{"compound": "SnTi4N3", "space_group": "P6_3/mmc", "method": "r2SCAN+DMFT at 600 K with no U on the anions", "∫σ_DMFT(ω)dω/∫σ_band(ω)dω for ħω below 0.5 eV [%]": 96, "visible light transmittance of a 10 nm metal film (DMFT) [%]": 29, "DMFT solar absorptance of a flat surface [%]": 36.8, "DMFT-calculated linear absorption coefficient for 5000 nm light [per μm]": 36.3, "DMFT-calculated reflectivity R at λ = 5000 nm [%]": 90, "paramagnetic gap from the DMFT optics calculation [eV]": 0.0}